crystal	symmetry	case	method	remark	result
orthorhombic CaSbF5	Cmcm	(011)-oriented surface	r2SCAN+rVV10	-	surface energy 0.45 J/m²
Na2H2Cl3F	Pm	-	r2SCAN	doubtful	hole mass (harmonic mean over directions) 2.447 m_e